| crystal | symmetry | case | method | remark | result |
|---|---|---|---|---|---|
| SnF2 | P-3m1 | - | DFT (r2SCAN) | - | r²SCAN bandgap excluding SOC 3.41 eV |
| Ni5O6 | C2/m | at 300 K | r2SCAN+U | - | 100 × F_cubic/F_harmonic at classical thermal displacements 16; percentage contribution of four-phonon processes to the scattering of heat-carrying phonons 4; tunnelling contribution as a percentage of thermal conductivity 3 |
| Sc2Te3 | No. 12 | - | r2SCAN+rVV10 | - | dE_g/dP -91.8 meV/GPa; calculated ∂Eg/∂(ln V) 3.91 eV; calculated direct-gap volume deformation potential aV 1.80 eV; B 42.5 GPa |
| RuNa3O4 | No. 12 | - | DFT (r2SCAN) | - | average phonon frequency of the Na atoms 218 cm⁻¹; average phonon frequency of the Ru atoms 254 cm⁻¹; average phonon frequency of the O atoms 424 cm⁻¹ |
| SnCoZrLi | No. 216 | - | DFT (r2SCAN) | - | modulus of rigidity (G) 81.0 GPa; Young's modulus 200 GPa; Poisson's ratio (μ) 0.24; crystal density 7.46 g/cm³; B 127 GPa; universal elastic anisotropy index 0.04 |
| PtHfS3Te | No. 156 | - | rVV10 | - | wavenumber of the lowest-lying optical phonon at the Brillouin zone centre (negative if imaginary) 22.29 cm⁻¹ |
| Al7Cu16LaCa5 | No. 123 | H_i defect | DFT (r2SCAN) | - | H–host binding energy for a single guest atom 1.20 eV; relaxation volume of one H interstitial -3.1 Å3; M_tot(host cell + one H atom) − M_tot(host cell) -0.91 μB |
| NbZr7Pb8O24 | No. 221 | - | r2SCANh | - | crystal density 8.12 g/cm³ |
| PuSc3Rb4Te8 | No. 166 | - | hybrid DFT (HSE06) | - | calculated band-gap energy 1.59 eV |
| In7Pd3 | No. 229 | Sn_In defect (4-fold site), 1 in 28 | hybrid DFT (HSE06) | - | DOS near EF (about ±0.4 eV) 0.194 states/eV per atom |
| Ga5Rh4Fe | No. 123 | - | r2SCAN with spin–orbit coupling | - | iron orbital moment m_orb for S ∥ c 0.055 μB |
| Fe5Mn3 | No. 166 | (11-20) face, 6.1 Å film | DFT (PBEsol) | doubtful | nearest-neighbor distance averaged over all atoms 2.365 Å; separation of the film's two opposite outermost atomic planes 4.898 Å; shortest interatomic distance 2.328 Å |
| Mg3Si9B36C | No. 160 | - | DFT (r2SCAN) | - | B0 168 GPa |
| Na4ZnO3 | Cc | - | DFT (r2SCAN) | - | maximum electromechanical coupling coefficient k_t² 9.4 %; maximum longitudinal piezoelectric strain coefficient 18.8 pC/N; piezoelectric coefficient e33 along the direction of its maximum 0.91 C m⁻²; largest transverse piezoelectric stress coefficient e31,f of a film clamped in plane 0.86 C m⁻²; piezoelectric voltage coefficient g33 along the direction of its maximum 176.3 mV m/N; (e31,f²/ε)_max 7.5 GPa |
| Y2PdSn6 | Cmmm | - | DFT (r2SCAN) | - | plasma frequency ωp 4.44 eV; √⟨v_F²⟩ 7.81 ×10⁵ m/s; ρ·λ 20.5 ×10⁻¹⁶ Ω m²; ħω_p,min 2.92 eV; largest principal plasma frequency 5.38 eV; electrical resistivity times electron mean free path (ρ·λ) for transport along the best axis 14.4 ×10⁻¹⁶ Ω m² |
| Al4Zn7Ag | No. 164 | - | DFT (r2SCAN) | - | plasma frequency ωp 7.75 eV; √⟨v_F²⟩ 11.3 ×10⁵ m/s; ρ·λ 9.90 ×10⁻¹⁶ Ω m²; ħω_p,min 6.25 eV; largest principal plasma frequency 8.40 eV; electrical resistivity times electron mean free path (ρ·λ) for transport along the best axis 8.55 ×10⁻¹⁶ Ω m² |